Computed values

We ran GFN1-xTB (tight binding) on Sn3Ge12Si in P3m1 and found that its C44 is 22.92 GPa, its ν_H is 0.331, its hardness (Vickers, empirical estimate) is 3.798 GPa, its longitudinal acoustic velocity (polycrystalline average) is 4.412 km s⁻¹, its polycrystalline shear wave velocity is 2.219 km s⁻¹ and its Debye temperature Θ_D from the average sound velocity is 251.7 K.

We ran r²SCAN on ScInS2 in R3m and found that its elastic tensor component C11 is 90.5 GPa, its elastic tensor component C12 is 26.3 GPa, its elastic tensor component C13 is 19.6 GPa, its elastic tensor component C33 is 94.8 GPa, its elastic tensor component C44 is 16.6 GPa and its elastic tensor component C14 is -1.5 GPa.

We ran r²SCAN on LiScHfCoCu2Al3 in Pm and found that its mean atomic volume is 15 Å³/atom.

When NaInS2 in R-3m is calculated with r2SCAN with independent particles and HSE06's gap, at long wavelengths, the static birefringence Δn (IPA) is 0.093 and the index of refraction n(λ → ∞) at the independent-particle level is 2.34.

We ran r²SCAN on the (110) surface of TiNbFe4 in F-43m (ending in TiNbFe2 over 2 Fe) and found that its electron work function is 4.1 eV.

We ran r²SCAN on ZrSiTe in P4/nmm and found that its T_c (μ* = 0.10) is 0.00 K and its T_c (μ* = 0.16) is 0.00 K.

When Sr3Pd4Si2 in C2/m is calculated with r²SCAN, the G-modulus is 22.1 GPa, the modulus of elasticity in tension is 59.9 GPa, the Poisson ratio is 0.35, the theoretical density is 6.13 g/cm^3, the incompressibility K is 67.2 GPa and the universal anisotropy factor A_U is 0.89.

We ran HSE on the Te 3d5/2 photoelectron line of alpha-Bi2Te3 and found that its binding energy relative to the valence band maximum is 568.92 eV.

We ran r2SCAN and r2SCAN+rVV10 on MgTe in Fm-3m and found that its frequency of the highest polar LO mode is 258 cm-1. In the lab, MgTe (phase not stated) shows a zone-centre LO phonon of 292 cm⁻¹ (300 K, Raman spectroscopy).

When MnAm6Ge2S14 in P3 is calculated with r²SCAN, the mean atomic volume is 22 Å³/atom.

We ran r²SCAN on La2IrIn8 in P4/mmm and found that its lanthanum 5d density of states at the Fermi energy per eV per lanthanum atom is 0.46, its lanthanum 4f density of states at the Fermi energy per eV per lanthanum atom is 0.13, its iridium 5d density of states at the Fermi energy per eV per iridium atom is 0.36, its indium 5s density of states at the Fermi energy per eV per indium atom is 0.070 and its indium 5p density of states at the Fermi energy per eV per indium atom is 0.23.

When AlPb2NbO6 in Amm2 is calculated with AM05 (remark: doubtful), the electron effective mass m* is 1.15 m_0.

We ran r²SCAN on EuFe2B6 in Immm and found that its europium 5d density of states at the Fermi energy per eV per europium atom is 0.079, its europium 4f density of states at the Fermi energy per eV per europium atom is 0.62, its iron 3d density of states at the Fermi energy per eV per iron atom is 0.49 and its boron 2p density of states at the Fermi energy per eV per boron atom is 0.087.

When HfPd6Ga in P4/mmm is calculated with r²SCAN, the optical dielectric constant (real part, 633 nm) is 10 and the imaginary dielectric function ε_2(633 nm) is 30.

When a (4-3-11)-oriented surface of TiAl12 in R-3 is calculated with r²SCAN, the r2SCAN E_ads(N2, molecular) is -0.61 eV.

We ran r2SCAN+rVV10 on recoil-free γ-ray resonance absorption by antimony-121 in La3SiSb in Cmmm and found that its isomer shift (IS) at the Sb site relative to InSb is 1.11 mm/s, its quadrupole coupling eQV_zz at the Sb site is 3.38 mm/s, its electric field gradient (EFG) V_zz at antimony nuclei is -7.70 ×10²¹ V/m² and its EFG asymmetry (Sb) is 0.11.

We ran r2SCAN+U on Rb2PuBr6 in P21/c and found that its centroid of the occupied Br 4p PDOS (E_VBM = 0) is -1.17 eV.

We ran r²SCAN on CrFe2Ir in I4/mmm and found that its mean atomic volume is 13 Å³/atom.

When CdCN2 in R-3m (+1% biaxial strain in the (0001) plane, other dimensions held) is calculated with evGW0@r2SCAN, the calculated band gap is 4.0 eV.

When RbEuTe2O8 in C2/c is calculated with r²SCAN, the per-atom electron population of the occupied Te(5s) states is 0.7, the centroid of the occupied Te 5s PDOS (E_VBM = 0) is -9.72 eV, the per-atom electron population of the occupied Te(5p) states is 1.3, the centroid of the occupied Te 5p PDOS (E_VBM = 0) is -5.49 eV, the per-atom electron population of the occupied O(2p) states is 5.0 and the centroid of the occupied O 2p PDOS (E_VBM = 0) is -2.42 eV.

When YNbRh2Bi2 in Pmn21 is calculated with r²SCAN, the phonon cut-off frequency ν_max is 248 cm-1, the highest zone-centre LO frequency is 248 cm-1, the arithmetic mean of the phonon frequencies is 142 cm-1, the equivalent Debye temperature for the first phonon frequency moment is 273 K, the widest phononic band gap is 0 cm-1 and the zero-point energy is 26.4 meV atom⁻¹.

When Li2AgBiCl6 in R3 is calculated with r2SCAN shifted to the HSE06 gap, the refractive index extrapolated to infinite wavelength is 1.95, the high-frequency dielectric constant is 3.78, the 589 nm refractive index is 2.00, the birefringence Δn at long wavelengths is 0.025, the Δn(589 nm) is 0.027 and the reciprocal dispersive power is 23.

When CsBa(CO3)2 in C2/c is calculated with r²SCAN, the magnetization is 0.063 T and the spin polarization at the Fermi level is -100 %.

When MgAu8Ga2 in P-1 is calculated with r²SCAN, the elastic tensor component C45 is -1.1 GPa, the elastic tensor component C46 is -4.2 GPa and the elastic tensor component C56 is 2.2 GPa.